Simulation summary

Ni3O4 (Fd-3m); r²SCAN+U; spin polarisation at Fermi level: -100 %
V2MoSe2S4 (P3m1, trigonal); r²SCAN+rVV10; spin polarisation at Fermi level: -2 %